Calculated properties

According to HSE06, orthorhombic CaGaP (Pnma) has a mass per unit volume of 3.56 g/cm^3 and an E_hull (compound itself excluded from the hull) of 20 meV per atom.